Calculations on F on O's site in bridgmanite (MgSiO3) (Pnma) (site 4c at 0.47 0.25 0.6) with r2SCAN with HSE06 band edges (remark: further charges may be stable) yield an emission FWHM at room temperature for hole capture in charge state -1 of 1.02 eV.